{"formula": "ordered Ca₀.₅Sr₀.₅S₀.₅Te₀.₅", "sg": "R3m", "xc": "rVV10", "average volume per atom [Å³ per atom]": 30}
{"formula": "GdCo9Si4", "sg": "I4/mcm", "xc": "r²SCAN", "3p orbital population per Si atom (occupied states)": 3.1, "silicon 3p band centre (filled states only, Fermi level at zero) [eV]": -4.42}
{"formula": "La₄PTe₃", "sg": "Cmmm", "xc": "r2SCAN+rVV10", "main component Vzz of the EFG tensor at P [×10²¹ V/m²]": 0.33, "ηQ(P)": 0.07}
{"formula": "Mg₄Pd₂Au₃", "sg": "C2/m", "xc": "r²SCAN", "resistivity–mean free path product along the worst axis [×10⁻¹⁶ Ω m²]": 14.4}
{"formula": "CuAlGeSe4", "sg": "I-4", "xc": "r²SCAN", "elastic constant C11 [GPa]": 68.2, "elastic constant C12 [GPa]": 31.9, "elastic constant C13 [GPa]": 34.3, "elastic constant C33 [GPa]": 70.7, "elastic constant C44 [GPa]": 37.1, "elastic constant C66 [GPa]": 39.5}
{"formula": "Sr5TaN5", "sg": "Pbcm", "xc": "r2SCAN with spin–orbit coupling", "bandgap (r2SCAN, SOC included) [eV]": 1.51}
{"formula": "La₇GdO₁₂", "sg": "I2₁2₁2₁", "case": "at T = 300 K", "xc": "r²SCAN", "frequency ω at which the normalized cumulative κL reaches 50% [cm⁻¹]": 43, "frequency ω at which the normalized cumulative κL reaches 90% [cm⁻¹]": 98}
{"formula": "Na2GaBSe4", "sg": "I-4", "xc": "r²SCAN", "average QTAIM charge of Na [e]": 0.86, "average QTAIM charge of Ga [e]": 1.05, "average QTAIM charge of B [e]": 0.87, "average QTAIM charge of Se [e]": -0.91}
{"formula": "CuS₂Br", "sg": "P2₁/c", "xc": "HSE06", "theoretical monolayer band gap [eV]": 1.90}
{"formula": "Ca3PtAu2", "sg": "Cmmm", "xc": "r²SCAN", "volume-normalized absorption cross section of a small nanosphere in water (400–700 nm) [μm²/μm³]": 32, "volume-normalized absorption cross section of a small nanosphere in water (700–1350 nm) [μm²/μm³]": 8.6}
{"formula": "LaNiCuIn5", "sg": "Imm2", "xc": "r²SCAN", "remark": "metallic, and in good metals electrons carry most of the heat", "ratio of bulk modulus to shear modulus": 2.19, "longitudinal elastic wave velocity (vl) [km/s]": 3.91, "transverse sound velocity [km/s]": 2.09, "mean acoustic wave velocity [km/s]": 2.33, "T_Debye [K]": 248, "κ_min [W/m·K]": 0.58}
{"formula": "Ta₅AlGe₂", "sg": "I4/mcm", "xc": "r²SCAN", "absolute value of the nuclear quadrupole coupling constant of germanium [MHz]": 37.2, "highest zero-field quadrupole resonance frequency of the Ge nuclei [MHz]": 6.06}
{"formula": "Cu₂WO₄", "sg": "P1̄", "case": "at T = 300 K", "xc": "r²SCAN", "median speed of the phonons responsible for heat conduction along the easiest heat-flow direction [km/s]": 1.3, "median lifetime of heat-carrying phonons along the direction of highest thermal conductivity [ps]": 5.3}
{"formula": "Be₃GePN₅", "sg": "Pna2₁", "case": "(120) slab", "xc": "r²SCAN", "surface energy [J m⁻²]": 1.8}
{"formula": "ZnTe", "case": "Va_Te-N_Te complex", "xc": "r²SCAN", "remark": "the host may rearrange around N_Te–v_Te(-1); N_Te–v_Te can rearrange into a lower defect; v_Te can rearrange into a lower defect", "Eb (> 0 is attractive) for (N_Te–Va_Te)′ from N_Te′ + Va_Te× [eV]": 0.34}
{"formula": "ordered Mg₁.₅Zn₀.₅Pd₃", "sg": "P2₁/m", "xc": "r²SCAN", "main component Vzz of the EFG tensor at Zn [×10²¹ V/m²]": -1.18, "ηQ(Zn)": 0.54, "absolute value of the nuclear quadrupole coupling constant of zinc [MHz]": 3.48, "highest zero-field quadrupole resonance frequency of the Zn nuclei [MHz]": 0.994}
{"formula": "Mo₄SiC₂P", "sg": "P6̄m2", "xc": "AM05", "average volume per atom [Å³ per atom]": 12}
{"formula": "ErOF", "sg": "R3̄m", "xc": "HSE06+D3(BJ)", "net magnetization [Bohr magnetons per atom]": 1.0}
{"formula": "Sr₄Mg₃", "sg": "Cmmm", "xc": "vdW-DF-C09", "DOS near EF (about ±0.4 eV) [states/eV per atom]": 1.006}
{"formula": "SrScGa2", "sg": "P4/mmm", "xc": "r²SCAN", "main component Vzz of the EFG tensor at Sr [×10²¹ V/m²]": -4.66, "ηQ(Sr)": 0.00, "absolute value of the nuclear quadrupole coupling constant of strontium [MHz]": 34.4, "highest zero-field quadrupole resonance frequency of the Sr nuclei [MHz]": 5.73, "main component Vzz of the EFG tensor at Sc [×10²¹ V/m²]": 3.49, "ηQ(Sc)": 0.00}
{"formula": "BaNbP₂O₈", "sg": "P3̄m1", "case": "point defect Si_P, 1-in-6 replacement", "xc": "HSE06", "DOS near EF (about ±0.4 eV) [states/eV per atom]": 0.215}
{"formula": "FePt₂Zn", "sg": "P4/mmm", "case": "(110) slab, 3.9 Å thick layer", "xc": "HSE06", "DOS near EF (about ±0.2 eV) [states/eV per atom]": 0.337, "highest spin moment of any atom [μ_B]": 3.517}
{"formula": "La₂CuAg", "sg": "Amm2", "xc": "r²SCAN", "μ0M [T]": 0.037, "spin polarisation P(EF) [%]": 8}
{"formula": "Lu₂Ni₁₂P₇", "sg": "P6̄", "xc": "r²SCAN", "5d orbital population per Lu atom (occupied states)": 2.6, "4f orbital population per Lu atom (occupied states)": 14, "lutetium 4f band centre (filled states only, Fermi level at zero) [eV]": -4.89, "3d orbital population per Ni atom (occupied states)": 8.8, "nickel 3d band centre (filled states only, Fermi level at zero) [eV]": -2.53, "3p orbital population per P atom (occupied states)": 3.8}